HSE06 run on L12 TiAl3 [Pm-3m], Pb dopant on a Ti site (Pb(Ti)), 1 of 8 replaced finished: energy of substitution = 4.14 eV
WC run on HfTi5N4O6 [Cm], P substituting for N (site 1 of 4), 1 in 12 (remark: doubtful: it includes the strain energy of another functional's geometry) finished: energy of substitution = 3.34 eV